{"formula": "monoclinic Cd₃Ga₂Cl₈", "sg": "C2/m", "xc": "r2SCAN+rVV10", "hole effective mass at 2° from [101] [m₀]": 1.3, "b-axis hole mass mh,b [m₀]": 2.1, "effective hole mass along a direction tilted 23° from the c axis [m₀]": 2.3}
{"formula": "monoclinic LiMoF₆", "sg": "C2/m", "xc": "r2SCAN+U", "mh at 3° to [100] [m₀]": 12, "b-axis hole mass mh,b [m₀]": 35}
{"formula": "monoclinic Na₂PbVCl₈", "sg": "P2/m", "xc": "r2SCAN+U+rVV10", "effective hole mass mh parallel to [101] [m₀]": 0.41, "b-axis hole mass mh,b [m₀]": 0.84, "hole effective mass at 2° from [101̄] [m₀]": 33}
{"formula": "triclinic C₁₈H₁₄N₈", "sg": "P1̄", "xc": "r2SCAN+rVV10", "hole effective mass at 24° from the normal to the bc plane [m₀]": 8.3, "hole effective mass at 29° from the normal to the ac plane [m₀]": 22, "hole effective mass at 10° from [111] [m₀]": 40}